crystal; space group; functional; remark; result
NaTlSe2; P-6m2; r2SCAN-L; -; "cell volume 118.3 Å³; number of atoms in the cell 4; volume per atom 29.58 Å³"
GeNb2O6; No. 15; r2SCAN; -; "cell volume 455.8 Å³; number of formula units Z 4; volume per atom 12.66 Å³"
Cu2MoNi; No. 123; MACE-MPA-0 (machine-learned potential); doubtful: it relaxed to a cell whose proportions differ from the given one's by over 8%; cell volume (Z = 1) 51.76 Å³
CaMoO4; No. 13; MACE-MPA-0 (machine-learned potential); -; "cell volume 161.9 Å³; number of formula units Z 2"
AlO4Sb; No. 65; PET-MAD-S 1.6+D3(BJ) (machine-learned potential); -; cell volume (12 atoms) 121.9 Å³
Au4SnSr; No. 216; PET-OMAD-S (machine-learned potential); -; "cell volume 499.0 Å³; number of formula units Z 4; volume per atom 20.79 Å³"
Pt5Si4Ta4; No. 87; PBE; -; "cell volume 402.5 Å³; number of formula units Z 2"
Au3Si; No. 47; MACE-MPA-0 (machine-learned potential); -; cell volume (4 atoms) 70.65 Å³
BaF6LaTl; No. 174; r2SCAN; -; "cell volume 153.1 Å³; number of formula units Z 1"
Cs2KInCl4; P2/m; r2SCAN; -; "cell volume 296.4 Å³; number of formula units Z 1"
O3SeSr; No. 11; r2SCAN+rVV10; -; "cell volume 149.8 Å³; number of formula units Z 2"
ScNi4Ga; Cmmm; r2SCAN+SOC; -; "cell volume 156.0 Å³; number of atoms in the cell 12; volume per atom 13.00 Å³"
Sb2TiW5; No. 115; HSEsol; -; "cell volume (Z = 1) 129.2 Å³; volume per atom 16.15 Å³"
Li2NbO6Ru; No. 148; r2SCAN; -; "cell volume (hexagonal axes) 648.6 Å³; number of formula units Z 6"
fluorite-type H2Mg; -; r2SCAN; -; cell volume (12 atoms) 105.6 Å³
CuMgNiTi; No. 216; r2SCAN; -; "cell volume (16 atoms) 221.4 Å³; volume per atom 13.84 Å³"
AgO8Ta3; No. 15; r2SCAN; -; "cell volume 598.1 Å³; number of formula units Z 4"
Ba2BiO6Y; No. 148; r2SCAN+rVV10; -; "cell volume (hexagonal axes) 471.0 Å³; number of atoms in the cell 30"
CdCuO4V; No. 63; r2SCAN; -; "cell volume 349.2 Å³; number of formula units Z 4"
AuLa3N3; No. 123; r2SCAN; -; "cell volume 129.2 Å³; number of atoms in the cell 7"
Hg8Pd20Ta11; No. 71; r2SCAN+rVV10; -; cell volume (78 atoms) 1338 Å³
K3Mo10O30; No. 12; MS2; -; "cell volume 1232 Å³; number of atoms in the cell 86"
L21 Co2GeMn; -; PET-OMat-S (machine-learned potential); -; cell volume (Z = 4) 188.7 Å³
CsTaOBrCl3; P1; r2SCAN+D3(BJ); -; "cell volume 192.0 Å³; number of formula units Z 1"
MgCr2ZrTe5; Cm; r2SCAN+rVV10; -; cell volume (Z = 16) 3761 Å³
CoGe2Hf2Pt; No. 156; r2SCAN-L; -; cell volume (6 atoms) 99.82 Å³
AuRu2Sc3; No. 123; SevenNet-0 (machine-learned potential); -; "cell volume 106.0 Å³; number of formula units Z 1"
AsGa4N3; No. 215; PET-OMAD-S (machine-learned potential); -; cell volume (8 atoms) 110.7 Å³
BaPPt; No. 187; optB86b-vdW; -; cell volume (Z = 1) 71.88 Å³
In2STe; No. 6; r2SCAN+rVV10; -; "cell volume 248.8 Å³; number of formula units Z 2"
Y2Ge2O7; C2/c; MACE-MPA-0 (machine-learned potential); -; "cell volume (44 atoms) 637.4 Å³; volume per atom 14.49 Å³"
KTaO3; Cmmm; LDA; -; "cell volume 257.0 Å³; number of formula units Z 4; volume per atom 12.85 Å³"